{"compound": "YbAl2", "space_group": "Fd-3m", "method": "r2SCAN", "cell volume (24 atoms) [Å³]": 477.4, "volume per atom [Å³]": 19.89}